Calculated properties

Calculations on a nitrogen antisite on the sulfur site (NS) in Mg4 N12 P6 S1 [I-43m, #217] with r2SCAN with HSE06 band edges yield an emission linewidth at 300 K for electron capture by the 0 charge state of 0.66 eV.

With r2SCAN+rVV10 with HSE06 band edges, we obtain for a fluorine dopant on a sulfur site (FS) in P2 S7 [P2_1/c, #14] (Wyckoff position 4e at (0.45, 0.1, 0.62)) a luminescence band width at 300 K for capture of a hole by the defect with charge -1 of 0.46 eV.

With r2SCAN with HSE06 band edges, we obtain for hydrogen at an interstitial site (H_i) in Co3 O6 Y1 [C2/m, #12] a luminescence band width at 300 K for capture of a hole by the defect with charge 0 of 0.50 eV.

Calculations on a nitrogen dopant on a sulfur site (NS) in Ag5 K1 S3 [P-62c, #190] (Wyckoff position 6h (0.45, 0.22, 0.25)) with r2SCAN with HSE06 band edges yield a luminescence band width at 300 K for capture of a hole by the defect with charge -1 of 0.34 eV.